Computed values

Cu2Pr2O5 (No. 55) by r²SCAN -> rms displacement along one axis at 298 K (Pr) 0.076 Å, rms displacement along one axis at 298 K (Cu) 0.069 Å, rms displacement along one axis at 298 K (O) 0.092 Å
Bi3Mg4K (No. 166) by PBEsol -> lowest optical phonon at the zone centre (negative if imaginary) 36.42 cm⁻¹
amorphous Ge29Sb14Se57 by r2SCAN+rVV10 (remark: a learned potential made the glass) -> harmonic heat capacity (100 K) 0.214 J/(g K), harmonic heat capacity (150 K) 0.253 J/(g K), harmonic heat capacity (200 K) 0.271 J/(g K), harmonic heat capacity (250 K) 0.281 J/(g K), harmonic heat capacity (300 K) 0.286 J/(g K), harmonic heat capacity (400 K) 0.292 J/(g K)
FePS3 (C2/m) by r2SCAN+rVV10 -> calculated band gap 0.91 eV
Fm-3m Mg2Ge(110) on Pn-3m SiC2N4(110), fit 2 by r2SCAN+rVV10 with HSE06 band edges -> valence offset (film less substrate) 2.92 eV, conduction offset (film less substrate) -2.22 eV
Pd14SbAs (No. 38) by r²SCAN -> quadrupole coupling size (As) 12.9 MHz, highest NQR line (As) 6.75 MHz
LaH2I (No. 164) by HSE06+D3 -> calculated smallest direct gap 3.471 eV
Cd3MgS2Se2 (No. 6) by HSE06 -> calculated band gap 2.10 eV